{"compound": "1L-GeS/1L-GaS", "method": "HSE06 with r2SCAN's spin-orbit shift", "calculated bandgap of GaS [eV]": 3.30, "calculated bandgap of GeS [eV]": 2.38}
{"compound": "GeSe on HgI2", "method": "HSE06 with r2SCAN's spin-orbit shift", "calculated bandgap of HgI₂ [eV]": 2.560, "calculated bandgap of GeSe [eV]": 1.819}
{"compound": "1L-phosphorene/1L-SiH", "method": "HSE06 with r2SCAN's spin-orbit shift", "calculated bandgap of SiH [eV]": 2.907, "calculated bandgap of phosphorene [eV]": 1.554}
{"compound": "ZrSSe on PdSe2", "method": "HSE06 with r2SCAN's spin-orbit shift", "calculated bandgap of PdSe₂ [eV]": 2.25, "calculated bandgap of ZrSSe [eV]": 1.38}
{"compound": "1L-MoTe₂/1L-PtTeS", "method": "HSE06 with r2SCAN's spin-orbit shift", "remark": "unreliable, as it has next to no gap", "calculated bandgap of PtTeS [eV]": 1.23, "calculated bandgap of MoTe₂ [eV]": 1.37}
{"compound": "1L-LaOI/1L-ZrSSe", "method": "HSE06 with r2SCAN's spin-orbit shift", "calculated bandgap of ZrSSe [eV]": 1.38, "calculated bandgap of LaOI [eV]": 4.50}